Calculations on CaRh$_2$ in Fd$\bar{3}$m with r2SCAN meta-GGA yield a net magnetization of 0.0 μ_B/atom.